First-principles data

Calculations on C4H12Si (Pnma) with HSE06+D3(BJ) yield a calculated smallest direct gap of 7.209 eV and a hole mass (harmonic mean over directions) of 2.133 m_e. Calculations on Mg2Au4ZnAl (R-3m) with r2SCAN meta-GGA yield an elastic constant (C11) of 169 GPa, an elastic constant (C12) of 94.1 GPa, an elastic constant (C13) of 75.4 GPa, an elastic constant (C33) of 183 GPa, an elastic constant (C44) of 21.7 GPa and an elastic constant (C14) of -19.7 GPa. Calculations on SmSeCl (Pmmn) with r2SCAN+rVV10 (remark: 4f levels left out) yield a calculated band gap of 2.67 eV. With r2SCAN meta-GGA, we obtain for Mo3Cr5 (P4/mmm) a density of 8.745 g/cm³, a mean distance to the nearest neighbour of 2.546 Å, a lattice constant a of 2.963 Å, a lattice constant c of 11.85 Å and a mean distance from the Mo site to its 8 nearest neighbours of 2.586 Å. Calculations on La12SnGe4S28 (P1) with r2SCAN meta-GGA yield an electrons per atom (filled shells, Ge 4s) of 1.2, a band centre from the valence band top (filled shells, Ge 4s) of -9.86 eV, an electrons per atom (filled shells, Ge 4p) of 2.2, an electrons per atom (filled shells, S 3p) of 4.7 and a band centre from the valence band top (filled shells, S 3p) of -1.93 eV. With r2SCAN+rVV10, we obtain for Y6Ge2As3Te (C2/m) a field gradient Vzz (Ge) of 7.45 ×10²¹ V/m², a field gradient's asymmetry (Ge) of 0.40, a quadrupole coupling size (Ge) of 35.3 MHz, a highest NQR line (Ge) of 5.81 MHz, a field gradient Vzz (Te) of 2.35 ×10²¹ V/m² and a field gradient's asymmetry (Te) of 0.33. With r2SCAN shifted to the HSE06 gap, we obtain for MnHC2O3 (P21/c) an onset of direct absorption at 1 per μm of 2.89 eV, a calculated onset above band gap of 0.03 eV, an onset of direct absorption at 10 per μm of 3.30 eV, a direct absorption at 589 nm of 0.00 per μm and an efficiency of an ideal solar cell 0.5 μm thick by direct absorption of 5.7 %. Calculations on the 237Np Mössbauer spectrum of Cs2NpV3F12 (C2/m) with r2SCAN meta-GGA yield an isomer shift against NpAl2 (Np) of 38 mm/s. Calculations on MnB4 (P4_2/nmc) with r2SCAN meta-GGA yield a net magnetic moment of 0.20 μB/atom. With r2SCAN+DMFT at 600 K with a fixed double counting, we obtain for MnAl2Si (P6_3/mmc) a magnetic ions' share of the states at the poorer edge of the gap by DMFT, taken as 0 if there is no gap or a wide band sets it of 0.00 %. With r2SCAN meta-GGA, we obtain for Y3PdO(001) surface (Cmcm) a surface energy of 1.04 J/m2. With r2SCAN meta-GGA, we obtain for AlB2-type MnB2 (P6/mmm) (at 300 K) a cubic forces at classical thermal displacements percent of harmonic of 15, a four phonon percent of heat carrying phonons scattering of 11 and a tunnelling percent of conductivity of 0.00. Calculations on TiCo5 (F-43m) (biaxially strained by +2.25% in the (001) plane, cell otherwise fixed) with PBEsol+DMFT yield a largest lasting moment of a d shell in the paramagnet of 1.407 μB, a largest instantaneous moment of a d shell of 1.793 μB and a mass enhancement of the quasiparticles of 2.654. Calculations on the N_O defect in Fr2WOCl5 (I4mm) (on 1 of 4 sublattice sites) with r2SCAN meta-GGA yield a density of states within about 0.4 eV of the Fermi level of 0.282 states/eV per atom. With HSE06 hybrid DFT, we obtain for SrMgC2O6 (R-3) (-1% (0001) biaxial strain) a calculated smallest direct gap of 7.298 eV. Calculations on SrLa2SnO6 (R3) (biaxially strained by +2% in the (0001) plane, cell otherwise fixed) with GW (G0W0 from r2SCAN) yield a calculated band gap of 5.06 eV. With r2SCAN meta-GGA, we obtain for BaRhBN (P4/nmm) a shear modulus of 38.3 GPa, a Young's modulus of 102 GPa, a Poisson ratio of 0.33, a density of 6.92 g/cm³, a hydrostatic bulk modulus of 101 GPa and a universal anisotropy index of 1.5. With HSE06 with spin–orbit coupling, we obtain for electrons in YCuS2 (P212121) a Seebeck coefficient at 300 K (doping 1e+18 per cm³) of -426 μV/K, a Seebeck coefficient at 300 K (doping 1e+19 per cm³) of -234 μV/K, a Seebeck coefficient at 300 K (doping 1e+20 per cm³) of -84 μV/K and a Seebeck coefficient at 300 K (doping 1e+21 per cm³) of -49 μV/K. With r2SCAN+rVV10, we obtain for WS2(0001) [P6_3/mmc] on top of Cu2ZnGeSe4(101) [I-42m] a work of separation of 0.240 J/m², a shortest distance across of 3.32 Å and an interface dipole of 0.0278 eV. Calculations on Sb3S4 (R-3m) with r2SCAN+D4 yield a density of states within about 0.2 eV of the Fermi level of 0.365 states/eV per atom. With r2SCAN+D3(BJ), we obtain for Zr3PtSe8 (P-3m1) (P = 6 GPa) a density of states within about 0.4 eV of the Fermi level of 0.165 states/eV per atom. With r2SCAN+rVV10, we obtain for CsLaSnSe3 (P2_1/m) an electron mass (along b) of 0.17 m_e, an electron mass (at 3° from a) of 1.6 m_e and an electron mass (at 3° from the normal to the ab plane) of 4.3 m_e. With r2SCAN with HSE06 band edges, we obtain for interstitial H in wolframite-type MgWO4 (P2/c) (remark: further charges may be stable) a unpaired electrons (charge +1) of 0.00 and a unpaired electrons (charge 0) of 1. Calculations on F_O-Va_In in bixbyite In2O3 with HSE06 hybrid DFT (remark: the host may rearrange around F_O–v_In(+2); v_In(+2) can rearrange into a lower defect; the host may rearrange around v_In(+2)) yield a binding energy (positive if they attract) (Fermi level at the host's own trapped hole's level) of 0.15 eV.